DFT results

Q: What does HSE06 hybrid DFT give for the (110) surface of AgZn2GaS4 (I-42m) (ending in AgGaS2 over S, from the bulk band edges)?
A: The surface ionization energy is 6.5 eV.